Calculated properties

Calculations on OsNb₈Mo₃O₃₂ (P1) with HSE06 hybrid DFT yield a conventional cell volume (44 atoms) of 610.7 Å³ and a volume per atom of 13.88 Å³. Calculations on Ir7Ag (Fmm2) with DFT (PBEsol) yield a cell volume V of 459.7 Å³ and a number of formula units Z of 4. Calculations on CuInTe2 (C2/m) with MACE-MPA-0 (machine-learned potential) yield a conventional cell volume of 203.2 Å³ and a number of atoms in the cell of 8. With r2SCAN meta-GGA, we obtain for Y₂Ni₃TlGe₄ (P4̄m2) a unit cell volume of 174.0 Å³ and a number of formula units Z of 1. Calculations on PdAgCu₂ (P4/mmm) with DFT (PBEsol) yield a cell volume V (Z = 1) of 53.92 Å³. Calculations on CaLa3Bi4 (Pm-3m) with r²SCAN+rVV10 yield a unit cell volume (8 atoms) of 287.0 Å³. Calculations on Mn₃Te₄ (P4̄3m) with r2SCAN meta-GGA yield a volume of the unit cell (Z = 1) of 227.6 Å³. With r2SCAN meta-GGA, we obtain for KCdAlAs₂ (I4̄m2) a conventional cell volume (Z = 2) of 259.8 Å³ and a volume per atom of 25.98 Å³. With r2SCAN meta-GGA, we obtain for La₃In₂Ge (P3̄m1) a volume of the conventional unit cell of 175.2 Å³ and a number of formula units Z of 1. With PBE+D3(BJ), we obtain for Au₂Ga₂Se₃Te (P3m1) (remark: doubtful) a unit cell volume of 214.1 Å³ and a number of formula units Z of 1. Calculations on MgZnO2 (Cmmm) with rigid-ion Morse (force field) yield a cell volume V of 198.0 Å³, a number of formula units Z of 4 and a volume per atom of 12.38 Å³. With PET-OMAD-S (machine-learned potential), we obtain for C54 titanium disilicide a volume of the unit cell (24 atoms) of 330.9 Å³.